DFT results

| crystal | space group | method | result |
|---|---|---|---|
| magnesium selenate (MgSeO4) | No. 31 | PBEsol | volume of the conventional unit cell 141.9 Å³; number of atoms in the cell 12; volume per atom 11.82 Å³ |
| TaMoCo5Ni | No. 123 | r2SCAN+rVV10 | volume of the conventional unit cell 91.66 Å³; number of atoms in the cell 8 |
| Ti2CrGa5 | No. 123 | PBEsol | volume of the conventional unit cell 114.8 Å³; number of atoms in the cell 8; volume per atom 14.35 Å³ |
| CsKH2 | No. 194 | r2SCAN+rVV10 | volume of the conventional unit cell 207.7 Å³; number of formula units Z 2; volume per atom 25.96 Å³ |